Computed values

Compound, Symmetry, Functional, Result
Sn2SiGeO8, Immm, MACE-MPA-0 (machine-learned potential), volume of the conventional unit cell 255.6 Å³; number of formula units Z 2
LaLuCu2O5, Cm, MACE-MPA-0 (machine-learned potential), volume of the conventional unit cell 235.8 Å³; number of atoms in the cell 18; volume per atom 13.10 Å³